Crystal & Space group & Method & Calculated band gap, with any spin-orbit shift, less the depth of the self-trapped electron's level [eV] \\
\hline
RbNaLiTlF₆ & C2/c, No. 15 & derived from HSE06, and from the study of self-trapping (r2SCAN, with the carrier's self-interaction removed), with any spin-orbit correction & 2.12 \\
Bi₂Al₄O₉ & Pbam, No. 55 & derived from HSE06, and from the study of self-trapping (r2SCAN, with the carrier's self-interaction removed), with any spin-orbit correction & 2.84 \\
Sr2Zr2V2O11 & R32 & derived from HSE06, and from the study of self-trapping (r2SCAN, with the carrier's self-interaction removed), with any spin-orbit correction & 2.31 \\